trigonal As$_2$S$_3$ (arsenic(III) sulfide) (P-3m1, #164), temperature: 600, bands: hse06, doping: 21 by Boltzmann transport with scattering in proportion to the density of states (r2SCAN's bands fitted to HSE06's, with spin-orbit coupling) => Seebeck coefficient at 600 K and an electron concentration of 10²¹ cm⁻³ with a scattering rate proportional to the density of states -17 μV K⁻¹, p-type Seebeck coefficient S (p = 10²¹ cm⁻³, T = 600 K, τ⁻¹ ∝ DOS) 101 μV K⁻¹
trigonal Zr$_2$KSbSe$_6$ (P-31m, #162), temperature: 600, bands: hse06, doping: 21 by Boltzmann transport with scattering in proportion to the density of states (r2SCAN's bands fitted to HSE06's, with spin-orbit coupling) => Seebeck coefficient at 600 K and an electron concentration of 10²¹ cm⁻³ with a scattering rate proportional to the density of states -225 μV K⁻¹, p-type Seebeck coefficient S (p = 10²¹ cm⁻³, T = 600 K, τ⁻¹ ∝ DOS) 123 μV K⁻¹